Calculated properties

- La2HfPt3Ge4 [P-4m2]: DFT-r2SCAN main component V_zz of the EFG tensor at La 4.72 ×10²¹ V/m², quadrupole asymmetry parameter for lanthanum 0.66, magnitude of e²qQ/h at the La site 23.5 MHz, La NQR frequency ν_NQR (highest line) 4.80 MHz, quadrupole asymmetry parameter for hafnium 0.00
- C18H26CuN4O4 [P-1]: r2SCAN+rVV10 main component V_zz of the EFG tensor at Cu -6.23 ×10²¹ V/m², quadrupole asymmetry parameter for copper 0.37, magnitude of e²qQ/h at the Cu site 33.1 MHz, Cu NQR frequency ν_NQR (highest line) 17.0 MHz
- CaSn2N2 [R-3m]: r2SCAN+rVV10 main component V_zz of the EFG tensor at Ca -1.08 ×10²¹ V/m², quadrupole asymmetry parameter for calcium 0.00, magnitude of e²qQ/h at the Ca site 1.06 MHz, Ca NQR frequency ν_NQR (highest line) 0.228 MHz, main component V_zz of the EFG tensor at Sn -19.9 ×10²¹ V/m², quadrupole asymmetry parameter for tin 0.00
- Hf4ZrC4 [I4/m]: DFT-r2SCAN main component V_zz of the EFG tensor at Hf 16.6 ×10²¹ V/m², quadrupole asymmetry parameter for hafnium 0.22, magnitude of e²qQ/h at the Hf site 1351 MHz, Hf NQR frequency ν_NQR (highest line) 288 MHz, main component V_zz of the EFG tensor at Zr 20.0 ×10²¹ V/m², quadrupole asymmetry parameter for zirconium 0.00
- BaYCuTeS2 [Cmcm]: r2SCAN+rVV10 main component V_zz of the EFG tensor at Cu 2.30 ×10²¹ V/m², quadrupole asymmetry parameter for copper 0.54, magnitude of e²qQ/h at the Cu site 12.2 MHz, Cu NQR frequency ν_NQR (highest line) 6.40 MHz, main component V_zz of the EFG tensor at Te -8.69 ×10²¹ V/m², quadrupole asymmetry parameter for tellurium 0.32
- CsTl2MnCl5 [I4/mcm]: r2SCAN+U+rVV10 main component V_zz of the EFG tensor at Cs -1.70 ×10²¹ V/m², quadrupole asymmetry parameter for cesium 0.00, magnitude of e²qQ/h at the Cs site 0.141 MHz, Cs NQR frequency ν_NQR (highest line) 0.030 MHz, main component V_zz of the EFG tensor at Tl -8.04 ×10²¹ V/m², quadrupole asymmetry parameter for thallium 0.38
- rhombohedral B13N2: DFT-r2SCAN main component V_zz of the EFG tensor at N 0.84 ×10²¹ V/m², quadrupole asymmetry parameter for nitrogen 0.61, magnitude of e²qQ/h at the N site 0.418 MHz, N NQR frequency ν_NQR (highest line) 0.376 MHz
- Sr4AgSn8 [Pmm2]: DFT-r2SCAN main component V_zz of the EFG tensor at Ag -3.68 ×10²¹ V/m², quadrupole asymmetry parameter for silver 0.18